First-principles data

compound & symmetry & theory & result \\
\hline
titanium indium germanide (Ti3InGe) & Pm-3m & vdW-DF2 & cell volume (Z = 1) 112.9 Å³ \\
W2Ru3 & R-3m & RPBE & unit-cell volume (hexagonal axes) 226.6 Å³; number of atoms in the cell 15 \\
AuBi2 intermetallic & I4/mmm & r2SCAN+rVV10 & volume of the unit cell 155.6 Å³; number of atoms in the cell 6 \\
Ba2ZnP2 & Ibam & MS1 & unit cell volume (Z = 4) 578.3 Å³ \\
Ag2ZnSnCl6 & R3 & r²SCAN & cell volume (hexagonal axes) 726.3 Å³; number of formula units Z 3 \\
AlNi & P-3m1 & PET-OMat-S (machine-learned potential) & cell volume (Z = 2) 51.55 Å³ \\
orthorhombic osmium diboride & - & PET-OMAD-S (machine-learned potential) & volume of the conventional unit cell 54.25 Å³; number of formula units Z 2 \\
NbO2 (niobium dioxide) & Fm-3m & r2SCAN+SOC & volume of the unit cell (12 atoms) 122.8 Å³ \\
AgBGeS4 & I-4 & HSE06 & cell volume V 280.2 Å³; number of atoms in the cell 14; volume per atom 20.01 Å³ \\
K3AlF6 (potassium hexafluoroaluminate) & I4/m & r²SCAN & unit cell volume (Z = 2) 307.5 Å³ \\
Mo4Cu3Pt intermetallic & Fmm2 & SevenNet-l3i5 (machine-learned potential) & cell volume 455.7 Å³; number of atoms in the cell 32 \\
indium gallium aluminum arsenide (InGa2AlAs4) & Pmm2 & PET-MAD-S 1.6 (machine-learned potential) & conventional cell volume 193.4 Å³; number of formula units Z 1 \\
chromium titanium bromide (CrTiBr6) & P-31c & r2SCAN+U+rVV10 & cell volume V 445.0 Å³; number of atoms in the cell 16 \\
CsAcSeS & P2/m & PBEsol & cell volume 285.4 Å³; number of formula units Z 2 \\
strontium magnesium silicide (SrMgSi) & P-62m & LAK & unit cell volume (Z = 3) 229.2 Å³ \\
beta′-MoO3 & P21/c & PBEsol & unit-cell volume (32 atoms) 436.1 Å³ \\
CsRbAu2Cl2F4 & Cm & PBEsol & unit cell volume 513.8 Å³; number of formula units Z 2 \\
W15Rh48Cu intermetallic & Fmm2 & r²SCAN & unit-cell volume 3584 Å³; number of formula units Z 4 \\
CaSe2 & C2/c & Hartree-Fock & cell volume (Z = 4) 357.8 Å³; volume per atom 29.81 Å³ \\
Mg3CuGa2 intermetallic & Pnma & r²SCAN & cell volume V 432.5 Å³; number of atoms in the cell 24; volume per atom 18.02 Å³ \\
zirconium palladium indium phosphide (Zr2Pd2InP) & I-42d & r²SCAN & cell volume 476.4 Å³; number of atoms in the cell 24 \\
perovskite TbRhO3 & - & r2SCAN+U & unit cell volume (20 atoms) 229.4 Å³; volume per atom 11.47 Å³ \\
titanium iron boride (TiFe4B8) & Imm2 & r²SCAN & unit cell volume 213.5 Å³; number of atoms in the cell 26 \\
ZrMo2 Laves phase & - & LAK & cell volume V (Z = 8) 457.8 Å³ \\
lanthanum manganese antimonide (LaMnSb2) & P4/nmm & r²SCAN & conventional cell volume (8 atoms) 214.2 Å³; volume per atom 26.78 Å³ \\
La2Fe2SiGe3 & P-1 & PET-OMat-S (machine-learned potential) & unit cell volume 310.1 Å³; number of formula units Z 2; volume per atom 19.38 Å³ \\
fluorite cerium dioxide & - & LAK & unit cell volume 165.7 Å³; number of atoms in the cell 12 \\
SbSI (antimony sulfide iodide) & C2/m & HSE06+D3(BJ) & unit cell volume (12 atoms) 336.5 Å³ \\
In4N3P & Pmm2 & PBEsol & unit cell volume (Z = 1) 140.6 Å³ \\
LaCuSTe & R-3m & PET-OMat-S (machine-learned potential) & unit cell volume (hexagonal axes, 24 atoms) 624.5 Å³; volume per atom 26.02 Å³ \\
barium titanium sulfide (BaTiS4) & C2/c & MACE-MPA-0 (machine-learned potential) & unit cell volume (Z = 4) 667.0 Å³; volume per atom 27.79 Å³ \\
LaTaO4 (lanthanum tantalate) & P2/c & PET-MAD-S 1.6 (machine-learned potential) & unit-cell volume (Z = 2) 164.7 Å³ \\